crystal & space group & functional & result \\
\hline
Ag1 Cu1 Ge2 Sr1 & I$\bar{4}$m2, no. 119 & r2SCAN meta-GGA & volume of the unit cell 200.2 Å³; number of formula units Z 2 \\
Cl3 Cs2 I3 Pd1 & R3m, no. 160 & HSEsol & unit cell volume (hexagonal axes, 27 atoms) 962.3 Å³; volume per atom 35.64 Å³ \\
Ni1 O4 Ta1 & I4$_1$md, no. 109 & HSE06 hybrid DFT & unit cell volume 255.8 Å³; number of formula units Z 4; volume per atom 10.66 Å³ \\
B2 MgAg & Pm$\bar{3}$m, no. 221 & GGA-PBEsol & unit cell volume 35.31 Å³; number of formula units Z 1; volume per atom 17.66 Å³ \\
rock salt YSb & Fm$\bar{3}$m, no. 225 & MACE-MPA-0 (machine-learned potential) & unit-cell volume (Z = 4) 240.6 Å³ \\
VMoN2 & P-3m1 & DFT-LDA & unit cell volume (Z = 1) 35.97 Å³; volume per atom 8.993 Å³ \\
Li2AgPS4 & I-42m & r²SCAN+D4 & conventional cell volume (16 atoms) 312.6 Å³ \\
Li2 Ti1 & P6$_3$/mmc, no. 194 & GGA-PBE & volume of the conventional unit cell 205.5 Å³; number of formula units Z 4 \\
Y2O2BrI & P4mm & r²SCAN+D3(BJ) & unit cell volume 131.8 Å³; number of formula units Z 1 \\
Ho2RhGe2 & C2/m & r2SCAN meta-GGA & volume of the conventional unit cell 403.8 Å³; number of atoms in the cell 20 \\
Ni2AuSn2 & P3m1 & GGA-PBEsol & volume of the conventional unit cell (5 atoms) 83.35 Å³; volume per atom 16.67 Å³ \\
In2 Se5 Sn1 & P1, no. 1 & r2SCAN meta-GGA & unit cell volume 269.2 Å³; number of atoms in the cell 8 \\